First-principles data

| formula | symmetry | functional | result |
|---|---|---|---|
| AlBr<sub>6</sub>NaTl<sub>2</sub> | P-3m1 | r2SCAN+rVV10 | mean Bader charge (Na) 0.86 e; mean Bader charge (Tl) 0.74 e; mean Bader charge (Al) 2.35 e; mean Bader charge (Br) -0.78 e |
| GeNSc<sub>3</sub> | P4/mbm | r2SCAN | vibrational free energy (50 K) 46 meV/atom; vibrational free energy (100 K) 44 meV/atom; vibrational free energy (200 K) 31 meV/atom; vibrational free energy (298 K) 9 meV/atom; vibrational free energy (600 K) -100 meV/atom; vibrational free energy (1000 K) -302 meV/atom |